r2SCAN gives Ni<sub>8</sub>RhS<sub>8</sub> [Fm-3m] a R at λ = 450 nm of 51 %, a R at λ = 550 nm of 57 %, a R at λ = 633 nm of 55 % and a R at λ = 650 nm of 54 %. r2SCAN gives MgAg<sub>7</sub> [Fm-3m] a R at λ = 450 nm of 87 %, a R at λ = 550 nm of 93 %, a R at λ = 633 nm of 95 % and a R at λ = 650 nm of 95 %. r2SCAN gives Ag<sub>8</sub>Zn<sub>4</sub>In [C2/m] a R at λ = 450 nm of 72 %, a R at λ = 550 nm of 75 %, a R at λ = 633 nm of 77 % and a R at λ = 650 nm of 77 %. r2SCAN predicts that Ca2PdZn16 [R3m] has a R at λ = 450 nm of 67 %, a R at λ = 550 nm of 66 %, a R at λ = 633 nm of 69 % and a R at λ = 650 nm of 70 %. r2SCAN predicts that Zn<sub>6</sub>Sb [P4/mmm] has a R at λ = 450 nm of 66 %, a R at λ = 550 nm of 70 %, a R at λ = 633 nm of 77 % and a R at λ = 650 nm of 77 %. r2SCAN predicts that La<sub>2</sub>AgZn [Pmm2] has a R at λ = 450 nm of 55 %, a R at λ = 550 nm of 61 %, a R at λ = 633 nm of 62 % and a R at λ = 650 nm of 62 %. r2SCAN predicts that BaAl<sub>4</sub> [I4/mmm] has a R at λ = 450 nm of 65 %, a R at λ = 550 nm of 61 %, a R at λ = 633 nm of 60 % and a R at λ = 650 nm of 59 %. r2SCAN predicts that MoNi<sub>2</sub>Pd [Pmmm] has a R at λ = 450 nm of 68 %, a R at λ = 550 nm of 66 %, a R at λ = 633 nm of 63 % and a R at λ = 650 nm of 63 %. r2SCAN gives Hf4NbRh3 [Pmmm] a R at λ = 450 nm of 50 %, a R at λ = 550 nm of 56 %, a R at λ = 633 nm of 60 % and a R at λ = 650 nm of 61 %. r2SCAN predicts that Y2VCoSi2C [Cm] has a R at λ = 450 nm of 44 %, a R at λ = 550 nm of 46 %, a R at λ = 633 nm of 49 % and a R at λ = 650 nm of 51 %. r2SCAN gives La<sub>2</sub>Cu<sub>7</sub>Zn<sub>3</sub> [P2/m] a R at λ = 450 nm of 45 %, a R at λ = 550 nm of 56 %, a R at λ = 633 nm of 74 % and a R at λ = 650 nm of 76 %. r2SCAN predicts that Ta<sub>2</sub>RhPt [P4/mmm] has a R at λ = 450 nm of 55 %, a R at λ = 550 nm of 60 %, a R at λ = 633 nm of 57 % and a R at λ = 650 nm of 56 %.